DFT results

With r²SCAN, we obtain for the (001) surface of CaPdP2O7 (space group Imma) (ending in half a plane of Pd over 2 O) a perpendicular relaxation of the outermost palladium atoms away from the slab's central plane of -1.43 Å.
With PBE0, we obtain for Ba4Ca2Si3O9(CN2)3 (space group C2/c) a formation enthalpy of -2.11 eV atom⁻¹.
With GFN1-xTB (tight binding), we obtain for WMo₂S₂Se₄ (space group Cm) (remark: doubtful: it relaxed to a cell whose proportions differ from the given one's by over 8%) a me* of 1.10 m_e.
With DD-r2SCANH, we obtain for scheelite-type CaSeO₄ a theoretical band gap of 7.32 eV.
With GW (G₀W₀@r2SCAN), we obtain for Sr3GeO (space group Pnma) (start: r²SCAN) a theoretical band gap of 1.05 eV.
With r2SCAN+U+rVV10, we obtain for MoOCl₃ (space group P2₁/c) a mean Mo spin magnetic moment including the spin polarization it induces of 1 μ_B.
Calculations on Cs2OsF6 (space group P-3m1) with r²SCAN yield an elastic constant C11 of 45.1 GPa, an elastic constant C12 of 20.5 GPa, an elastic constant C13 of 17.5 GPa, an elastic constant C33 of 31.6 GPa, an elastic constant C44 of 12.0 GPa and an elastic constant C14 of -2.3 GPa.
Calculations on chalcopyrite CuInS₂ (-1.5% (001) biaxial strain) with HSE06 yield a theoretical band gap of 1.21 eV. In experiments on unstrained CuInS2 (chalcopyrite, I-42d), the band gap is 1.53 eV (300 K).
With r²SCAN, we obtain for RhPd₃ (space group I4/mmm) a real permittivity ε′ at 633 nm of -20 and an optical dielectric constant (imaginary part, 633 nm) of 26.
Calculations on AgPtF6 (space group P-1) (at 300 K) with r²SCAN yield a force from third-order IFCs as % of that from second-order IFCs at classical thermal displacements of 17, a percentage share of four-phonon interactions in the scattering of heat-conducting phonons of 16 and a coherence contribution to lattice thermal conductivity in percent of 20.
Calculations on Y₄Ni₂Zn₅ (space group P2/m) with r²SCAN yield a free-carrier plasma frequency of 3.89 eV, a r.m.s. Fermi speed of 4.13 ×10⁵ m/s, a product of resistivity and mean free path of 14.6 ×10⁻¹⁶ Ω m², a minimum plasma energy ħω_p of 3.17 eV, a maximum plasma energy ħω_p of 4.49 eV and a ρ0λ along the best axis of 11.6 ×10⁻¹⁶ Ω m².
Calculations on Cs2Ag2Cl5 (space group P4/mmm) with r2SCAN+rVV10 yield a 4d-projected local density of states at the Fermi level per eV per silver atom of 0.30 and a 3p-projected local density of states at the Fermi level per eV per chlorine atom of 0.17.
With PET-MAD-S 1.6 (machine-learned potential), we obtain for Ta₂W₃Mo₂ (space group R3̄m) (+1% (0001) biaxial strain) a V/N of 16.6 Å^3/atom.
With r2SCAN+rVV10, we obtain for a cubic MgSc₂S₄(110)/orthorhombic YScO₃(100) stack a W_sep of 1.11 J/m2, a minimum interfacial distance of 1.92 Å and an interfacial dipole shift of 1.16 eV.
Calculations on Mg₂HfZr₄ (space group Cmmm) with r²SCAN yield a density of states at the Fermi level of 1.00 per eV per atom.
With r²SCAN, we obtain for YCu₂GaAl (space group P4/nmm) an Im ε_inter at ħω = 3 eV of 9.2 and an Im ε_inter at ħω = 5 eV of 8.5.